{"formula": "Zr2WVC4", "case": "(11-20) thin film, thickness ≈ 8 Å, Ta substituted for the outermost Zr", "xc": "HSE06", "remark": "doubtful: the cells may differ in a second way, such as a distortion that only some of them made, so their differences needn't come from the stated change", "work function [eV]": 4.07}
{"formula": "Pd3CuZn5", "sg": "C2/m, no. 12", "case": "(0 1 0)-oriented surface", "xc": "r²SCAN", "work function [eV]": 4.49}
{"formula": "CaAg", "sg": "Cmcm, no. 63", "case": "(1 1 0)-oriented surface, outermost layer Ca, subsurface Ag", "xc": "r²SCAN", "work function [eV]": 2.56}
{"formula": "MgCoGe", "sg": "P4/nmm, no. 129", "case": "(0 0 1)-oriented surface, outermost layer Mg, subsurface Ge", "xc": "r²SCAN", "work function [eV]": 3.34}
{"formula": "Hf3ZnN", "sg": "Cmcm, no. 63", "case": "(0 1 0)-oriented surface", "xc": "r²SCAN", "work function [eV]": 4.55}
{"formula": "MnNi2", "sg": "Cmmm, no. 65", "case": "(1 0 0)-oriented surface", "xc": "r²SCAN", "work function [eV]": 4.51}
{"formula": "La2Pt4B", "sg": "P2_1/m, no. 11", "case": "(1 0 -2)-oriented surface", "xc": "r²SCAN", "work function [eV]": 3.24}
{"formula": "ZrOsSi", "sg": "P-62m, no. 189", "case": "(20-21)-oriented surface", "xc": "r²SCAN", "work function [eV]": 4.21}
{"formula": "Ba2CuN2", "sg": "I4/mmm, no. 139", "case": "(1 0 0)-oriented surface, slab thickness = 8.0 Å", "xc": "r²SCAN", "work function [eV]": 1.71}
{"formula": "ZrWCo", "sg": "Imma, no. 74", "case": "(1 0 3)-oriented surface", "xc": "r²SCAN", "work function [eV]": 4.16}
{"formula": "Mo2Tc2C", "sg": "R-3m, no. 166", "case": "(01-18)-oriented surface", "xc": "r²SCAN", "work function [eV]": 4.32}
{"formula": "ScPt5Si", "sg": "P4/mmm, no. 123", "case": "(1 1 2)-oriented surface", "xc": "GGA-PBEsol", "work function [eV]": 5.17}
{"formula": "LiScAu6", "sg": "Fm-3m, no. 225", "case": "(1 1 0)-oriented surface", "xc": "r²SCAN", "work function [eV]": 4.71}
{"formula": "Y10In3Sn3", "sg": "P-62m, no. 189", "case": "(10-11)-oriented surface, outermost layer a half-occupied layer of YIn, subsurface Y", "xc": "r²SCAN", "work function [eV]": 3.24}
{"formula": "AuPd2InSn2", "sg": "P-3m1, no. 164", "case": "(11-20)-oriented surface, slab thickness = 6.8 Å", "xc": "r2SCAN+SOC", "work function [eV]": 4.48}
{"formula": "Ca2MgPt2", "sg": "Immm, no. 71", "case": "(0 0 1)-oriented surface, outermost layer Ca, subsurface MgPt2", "xc": "r²SCAN", "work function [eV]": 2.42}
{"formula": "Mn2Fe3Pt2Ni3", "sg": "P4mm, no. 99", "case": "(1 1 0)-oriented surface, slab thickness = 5.5 Å", "xc": "HSE06", "remark": "not the ground state", "work function [eV]": 4.42}
{"formula": "YVB4", "sg": "Pbam", "case": "(010) surface", "xc": "r2SCAN+rVV10", "work function [eV]": 4.26}
{"formula": "HfAu5", "sg": "Cmmm, no. 65", "case": "(0 1 0)-oriented surface, slab thickness = 18.1 Å", "xc": "HSE06", "work function [eV]": 4.92}
{"formula": "Pd5HgSe", "sg": "P4/mmm, no. 123", "case": "(1 0 0)-oriented surface, outermost layer Pd2Hg, subsurface Pd3Se", "xc": "r²SCAN", "work function [eV]": 4.64}
{"formula": "ScTi2PtN", "sg": "I4/mcm, no. 140", "case": "(1 0 0)-oriented surface, slab thickness = 5.7 Å", "xc": "GAM", "work function [eV]": 3.07}
{"formula": "AlB2-type HfB2", "case": "(11-22)-oriented surface", "expt.": "HfB2 (P6/mmm): work function 3.83 eV", "xc": "r²SCAN", "work function [eV]": 3.92}
{"formula": "LaPd5", "sg": "P6/mmm, no. 191", "case": "(10-11)-oriented surface, outermost layer a half-occupied layer of Pd, subsurface LaPd2", "xc": "r²SCAN", "work function [eV]": 4.00}
{"formula": "SrRhBi", "sg": "P21/m", "case": "(010) surface, 9.0 Å film", "xc": "GGA-PBEsol", "work function [eV]": 3.91}